Calculated properties

[r²SCAN+rVV10] SnBiLiI6 [P312]: formation energy from the elements = -0.7 eV/atom
[PBEsol] LiBeP [P4/nmm]: lowest optical phonon frequency at Γ (imaginary shown as negative) = 195.1 1/cm, average lattice thermal conductivity at room temperature = 10.44 W/m·K, κL perpendicular to c at room temperature = 12.59 W/m·K, c-axis lattice thermal conductivity at room temperature = 6.133 W/m·K, directionally averaged lattice thermal conductivity at room temperature without isotope scattering = 10.55 W/m·K
[LDA] Mg2Si [Fm-3m]: aggregate compressional wave velocity VP = 7.703 km s⁻¹, vt (polycrystal) = 4.793 km s⁻¹, Debye temperature from elastic wave velocities = 574.4 K; vs lab value: Debye temperature 450 K
[r²SCAN] TiGeO4 [I41md]: formation energy from the elements = -2.5 eV/atom
[r²SCAN] D8m W5Si3, (101) facet: work function φ = 4.7 eV
[r²SCAN] HgKAs [P63/mmc]: mass per unit volume = 5.83 g cm⁻³, E_compound − E_competing phases = -43 meV/atom, E_coh per atom = 1.85 eV/atom, DOS at the Fermi level = 0.03 per eV per atom
[r²SCAN] EuH2B2O5 [Cm]: mass per unit volume = 4.25 g cm⁻³, E_compound − E_competing phases = 43 meV/atom, E_coh per atom = 5.66 eV/atom
[r²SCAN] Pb3In [Pm-3m]: mass per unit volume = 10.17 g cm⁻³, E_coh per atom = 2.71 eV/atom, DOS at the Fermi level = 0.59 per eV per atom
[Vashishta (force field)] 3C-SiC [F-43m], +2% uniaxial strain along [110], other dimensions held: strain energy = 4.985 meV/atom, axial stress under uniaxial loading (tensile positive) = 7.543 GPa
[r²SCAN] Ba3In2N4 [C2/c]: net magnetic moment μ = 0.0 μ_B/atom
[PBEsol] TiNb2C3 [P-3m1]: formation energy from the elements = -0.8 eV/atom
[PBE+D3(BJ)] TiHfN2Cl2 [P21/m], isolated sheet, 1 ML: cleavage energy Ecl = 0.3 J/m^2
[PBEsol] Ga2Au [Fm-3m]: intrinsic coherence length ξ0 = 1407 nm, electron–phonon coupling constant times mean square phonon energy = 89 meV², London penetration depth λL in the clean limit = 32 nm, logarithmically averaged phonon energy ħω_log = 8.9 meV
[r²SCAN] GdMgPb [I4/mmm]: net magnetic moment μ = 0.0 μ_B/atom
[HSE06] GaAgSe2 [P3221]: calculated band gap = 1.6 eV; vs lab value: GaAgSe2 (I-42d): band gap 1.83 eV
[PBE+rVV10L] hcp Y [P63/mmc]: bulk resistivity × MFP, basal plane = 14.91 10⁻¹⁶ Ω m², ρλ along the c-axis = 6.377 10⁻¹⁶ Ω m²